DFT results

HSE06 hybrid DFT gives In₂Ni₅ (Cccm, orthorhombic) (biaxially strained by -3% in the (001) plane) a DOS within ~0.4 eV of EF of 0.404 states/eV per atom, a strain energy of 19.05 meV atom⁻¹ and an average in-plane normal stress (+ tensile, − compressive) of -7.492 GPa.